First-principles data

With DFT (r2SCAN), we obtain for the vanadium oxide V$_{4}$O$_{5}$ (#87) a maximum atomic magnetic moment μ$_{max}$ of 1.69 μB, a saturation magnetisation μ_0M_s of 0.00 T and an E(lowest non-FM order) − E(FM) of -282 meV per magnetic atom.
With DFT (r2SCAN), we obtain for ThMnSiC (#129) a maximum atomic magnetic moment μ$_{max}$ of 3.06 μB, a saturation magnetisation μ_0M_s of 0.00 T, an absolute spin polarisation at the Fermi level of 0.0 % and an E(lowest non-FM order) − E(FM) of -72 meV per magnetic atom.
With r²SCAN+rVV10, we obtain for the lithium vanadium iodide LiVI$_{3}$ (#161) a maximum atomic magnetic moment μ$_{max}$ of 2.67 μB, a saturation magnetisation μ_0M_s of 0.24 T and an E(lowest non-FM order) − E(FM) of 4 meV per magnetic atom.
Calculations on Rh$_{2}$FeGa intermetallic (#225) with DFT (PBE) yield a maximum atomic magnetic moment μ$_{max}$ of 3.20 μB, a saturation magnetisation μ_0M_s of 0.90 T, an absolute spin polarisation at the Fermi level of 86 % and an E(lowest non-FM order) − E(FM) of 19 meV per magnetic atom.